{"compound": "Ba3OsN3", "space_group": "P63/m", "method": "r2SCAN+rVV10", "electron DOS mass [m₀]": 4.46, "hole density-of-states effective mass [m₀]": 5.97, "smallest vertical gap to the next band up among states near the conduction band edge [eV]": 0.03, "lightest principal electron mass [m₀]": 0.70, "splitting between the lowest and next conduction bands at the conduction band minimum [eV]": 0.21, "highest hole effective mass in any crystal direction [m₀]": 14.13}